Computed values

Ga4Bi3Sb (P-43m) was studied in PET-OMAD-S (machine-learned potential), where its cell volume V equals 246.8 Å³ and its number of formula units Z equals 1.